DFT results

1. ZnSiN2 [P-6m2]: PBE cell volume 47.59 Å³, number of atoms in the cell 4
2. In2Sc3N5 [C2/m]: PBEsol volume of the conventional unit cell 235.4 Å³, number of formula units Z 2, volume per atom 11.77 Å³
3. IrCoTi4 [C2/m]: r²SCAN unit cell volume (12 atoms) 179.2 Å³, volume per atom 14.93 Å³
4. Bi2Mg2Ca [P-3m1]: PBE cell volume 153.5 Å³, number of atoms in the cell 5
5. Ti3YNa4Se8 [R-3m]: r²SCAN unit cell volume (hexagonal axes) 1086 Å³, number of atoms in the cell 48, volume per atom 22.63 Å³
6. B2 RhGa [Pm-3m]: PBEsol volume of the conventional unit cell 27.10 Å³, number of formula units Z 1, volume per atom 13.55 Å³
7. PbSrCu2Lu2S6 [Amm2]: HSE06 cell volume V 508.7 Å³, number of atoms in the cell 24, volume per atom 21.20 Å³
8. Al3InBP5 [Cm]: PET-OMat-S (machine-learned potential) unit cell volume (20 atoms) 401.2 Å³
9. Ga2SnGeS6 [Fdd2]: PBEsol unit cell volume (160 atoms) 3750 Å³
10. AlGa3P4 [P-4m2]: GFN1-xTB (tight binding) unit cell volume (8 atoms) 177.9 Å³
11. NiPd4 [I4/mmm]: r²SCAN conventional cell volume (10 atoms) 142.0 Å³
12. C5H9F4Hg2NO2 [P1]: r2SCAN+D3(BJ) cell volume V (46 atoms) 471.8 Å³
13. Pu4SeS3 [Pm-3m]: PBEsol unit cell volume 173.6 Å³, number of formula units Z 1, volume per atom 21.70 Å³
14. SrZrO3 [P4mm]: PBE volume of the unit cell 73.76 Å³, number of atoms in the cell 5
15. AlB3SbAs3 [Pm]: rMS-RPBEl unit cell volume 138.2 Å³, number of formula units Z 1, volume per atom 17.27 Å³
16. SnMnAg2Te4 [Pmn21]: r2SCAN+rVV10 unit cell volume (16 atoms) 517.4 Å³